{"compound": "MoTe₂ (0001) (P6₃/mmc) with a PbS (100) (Fm-3m) overlayer", "method": "r2SCAN+rVV10 with HSE06 band edges", "valence band offset of PbS with respect to MoTe₂ [eV]": 0.549}